First-principles data

We ran r2SCAN on Sc2ZrPd4Si4 (Immm, No. 71) and found that its ΔEf is -0.9 eV/atom.